Calculated properties

[r2SCAN] RbYMo₂O₈ (Pbcn, #60) (remark: without LO-TO splitting): highest-frequency Γ mode without LO–TO splitting = 968 1/cm
[PBEsol] HfTiCN (P3m1) (remark: without LO-TO splitting): highest-frequency Γ mode without LO–TO splitting = 721 1/cm